r2SCAN meta-GGA predicts that Pd6Au5Ag (P2/m) has a unit cell volume of 193.5 Å³ and a number of atoms in the cell of 12.

MACE-MPA-0 (machine-learned potential) predicts that WCrN (P4/nmm) has a cell volume V of 65.56 Å³ and a number of formula units Z of 2.

r2SCAN meta-GGA predicts that Hf3Ge2 (P4/mbm) has a unit cell volume (Z = 2) of 186.6 Å³ and a volume per atom of 18.66 Å³.

r2SCAN meta-GGA predicts that Mg4IrPtGe2 (P-6m2) has a unit cell volume (8 atoms) of 139.3 Å³.

r2SCAN meta-GGA predicts that KCu3S2 (C2/m) has a unit cell volume (Z = 4) of 426.2 Å³.

r2SCAN meta-GGA predicts that ZrTi2Si2 (P4/mbm) has a volume of the unit cell (Z = 2) of 163.0 Å³.

PET-OMAD-S (machine-learned potential) predicts that SiO2 (P212121) has a unit cell volume of 178.5 Å³, a number of atoms in the cell of 12 and a volume per atom of 14.87 Å³.

PET-OMAD-S (machine-learned potential) gives LiZn4As3 (R-3m) a unit cell volume (hexagonal axes) of 443.1 Å³ and a number of atoms in the cell of 24.

r2SCAN meta-GGA gives Pt2GaGe (P2_1/m) a volume of the unit cell (Z = 2) of 129.5 Å³.

r²SCAN+rVV10 predicts that distorted perovskite strontium hafnium sulfide has a cell volume (Z = 4) of 460.2 Å³.

GFN1-xTB (tight binding) gives Ge3C (P6_3mc) a cell volume V of 148.6 Å³ and a number of formula units Z of 2.

HSE06 hybrid DFT gives Mg2CdZnO4 (P3m1) a unit-cell volume (8 atoms) of 103.3 Å³ and a volume per atom of 12.92 Å³.

r²SCAN+rVV10 predicts that InAl4As5 (P2_1) has a cell volume V of 473.2 Å³, a number of formula units Z of 2 and a volume per atom of 23.66 Å³.

SCAN+rVV10 predicts that YAlO3 (yttrium orthoaluminate) (Imma) has a unit-cell volume of 200.4 Å³ and a number of atoms in the cell of 20.

r2SCAN meta-GGA predicts that In2Ga2AlP5 (R3m) has a cell volume V (hexagonal axes) of 673.0 Å³ and a number of formula units Z of 3.

HSE06 hybrid DFT gives K10MgSc8GeS20 (P2) a unit-cell volume of 913.2 Å³, a number of atoms in the cell of 40 and a volume per atom of 22.83 Å³.

r²SCAN+rVV10 gives CaY2Po4 (Cmcm) a unit cell volume of 993.7 Å³ and a number of formula units Z of 4.

DFT (PBEsol) predicts that HfTi2N3 (P2/m) has a cell volume (12 atoms) of 120.8 Å³ and a volume per atom of 10.07 Å³.

rev-vdW-DF2 predicts that Sc3TeS2 (P-3m1) has a unit cell volume (12 atoms) of 266.7 Å³.

r2SCAN meta-GGA predicts that Rb2AgInF6 (Fm-3m) has a cell volume (Z = 4) of 708.9 Å³ and a volume per atom of 17.72 Å³.

DFT (PBEsol) predicts that Sn2Ge4Te5S (Pm) has a cell volume (Z = 1) of 326.6 Å³.

TM gives CoB (cobalt monoboride) (Cmcm) a unit cell volume (Z = 4) of 60.82 Å³ and a volume per atom of 7.602 Å³.

r2SCAN meta-GGA predicts that BaO6Br2 (C2/c) has a unit cell volume (36 atoms) of 654.0 Å³ and a volume per atom of 18.17 Å³.

DFT-LDA gives Cu (Fm-3m) a unit-cell volume of 43.89 Å³ and a number of atoms in the cell of 4.

r2SCAN meta-GGA predicts that SrPb3 (Pm-3m) has a unit-cell volume (4 atoms) of 125.5 Å³.

CHGNet 0.3.0 (machine-learned potential) gives BaTaO3 (Pm-3m) a conventional cell volume (5 atoms) of 70.56 Å³.

MACE-MPA-0 (machine-learned potential) gives HfTiO4 (hafnium titanate) (P2_1) a unit cell volume (12 atoms) of 129.8 Å³.

vdW-DF3-opt1 predicts that Ag2HfCl6 (R-3) has a unit-cell volume (hexagonal axes, Z = 3) of 630.7 Å³.

DFT (PBEsol) predicts that ZrW2O8 (zirconium tungstate) (P2_13) has a unit cell volume of 778.8 Å³ and a number of atoms in the cell of 44.

HSE03 gives VMo8 (I4/mmm) a volume of the unit cell (Z = 2) of 272.6 Å³.

r2SCAN meta-GGA predicts that WCo4GeB2 (I4/mcm) has a volume of the unit cell (Z = 4) of 349.1 Å³ and a volume per atom of 10.91 Å³.

r²SCAN+rVV10 gives FeAu3As (I4/mmm) a volume of the unit cell of 343.0 Å³ and a number of formula units Z of 4.